| Compound | Symmetry | Theory | Result |
|---|---|---|---|
| ceria (CeO2) | Fm-3m | revPBE | cell volume (12 atoms) 165.8 Å³ |
| rhombohedral Cs2K2ZnP2 | R-3m | PET-MAD-S 1.6 (machine-learned potential) | unit cell volume (hexagonal axes) 807.5 Å³; number of atoms in the cell 21; volume per atom 38.45 Å³ |